We ran PET-MAD-S 1.6 (machine-learned potential) on MoSi2-type Hf2Cu [I4/mmm] and found that its cell volume is 110.4 Å³, its number of formula units Z is 2 and its volume per atom is 18.41 Å³.

We ran SevenNet-l3i5 (machine-learned potential) on YScAg [I4mm] and found that its cell volume (Z = 2) is 147.9 Å³ and its volume per atom is 24.65 Å³.

When ZrCoRuSn [F-43m] is calculated with r2SCAN, the cell volume is 259.5 Å³, the number of formula units Z is 4 and the volume per atom is 16.22 Å³.

We ran MACE-MPA-0 (machine-learned potential) on hexagonal yttrium oxide [P-3m1] and found that its cell volume is 69.31 Å³, its number of formula units Z is 1 and its volume per atom is 13.86 Å³.

When Sn3GeSi2N8 [Pm] is calculated with SevenNet-l3i5+D3(BJ) (machine-learned potential), the cell volume is 192.7 Å³ and the number of formula units Z is 1.

We ran MACE-MPA-0 (machine-learned potential) on Ti2SiGe3 [C222] and found that its cell volume is 373.5 Å³, its number of atoms in the cell is 24 and its volume per atom is 15.56 Å³.

We ran PBEsol on B4N3P [Cm] and found that its cell volume is 116.3 Å³ and its number of atoms in the cell is 16.

When SbAsS2F2 [Pmn21] is calculated with HSE06+D3(BJ), the cell volume is 203.5 Å³, the number of atoms in the cell is 12 and the volume per atom is 16.96 Å³.